First-principles data

| Crystal | Space group | Method | Remark | Result |
|---|---|---|---|---|
| Hf2AsTe2 | C2/m | r2SCAN+D3(BJ) | - | conventional cell volume 257.0 Å³; number of atoms in the cell 10; volume per atom 25.70 Å³ |
| SnGeSe2 | Cm | rev-vdW-DF2 | - | conventional cell volume 202.1 Å³; number of formula units Z 2 |
| Mg2MoO5 | C2 | HSE06 | - | unit cell volume (16 atoms) 191.5 Å³ |
| ZrSb2O6F2 | P-3m1 | vdW-DF3-opt2 | - | unit cell volume 163.7 Å³; number of formula units Z 1; volume per atom 14.88 Å³ |
| Sr4IrRuO8 | Cmmm | r²SCAN | - | volume of the unit cell (Z = 2) 386.0 Å³ |
| Ni4Sb3S5 | R3 | r²SCAN | - | conventional cell volume (hexagonal axes) 606.0 Å³; number of formula units Z 3 |
| Na5Pb2O6 | P-31m | LDA | - | unit cell volume (13 atoms) 201.0 Å³ |
| FePdP | P4/nmm | r2SCAN-L | - | volume of the unit cell (Z = 2) 77.33 Å³; volume per atom 12.89 Å³ |
| CaZnAs2 | P4/nmm | r²SCAN | - | unit-cell volume (8 atoms) 167.1 Å³; volume per atom 20.89 Å³ |
| Hg2SO4 | P2/c | PET-OMATPES (a learned potential that was trained on r2SCAN), at its own relaxed structure and not DFT's | - | cell volume 235.8 Å³; number of formula units Z 2 |
| TiRe4Si5 | Cmmm | r²SCAN | - | volume of the conventional unit cell 266.0 Å³; number of formula units Z 2 |
| Mn2SSe | P3m1 | PET-OMat-S (machine-learned potential) | not the ground state | unit cell volume 97.17 Å³; number of formula units Z 1; volume per atom 24.29 Å³ |
| Cs12Ag6F19 | P1 | r²SCAN | - | volume of the unit cell 856.5 Å³; number of atoms in the cell 37 |
| cubic indium(III) phosphide | F-43m | r2SCAN+rVV10 | - | unit cell volume (Z = 4) 203.8 Å³ |
| Tl5CuO2Te | P4/mmm | r²SCAN | - | volume of the unit cell 255.3 Å³; number of atoms in the cell 9 |
| Ga2NP | Amm2 | r2SCAN+rVV10 | - | cell volume V (Z = 6) 432.1 Å³ |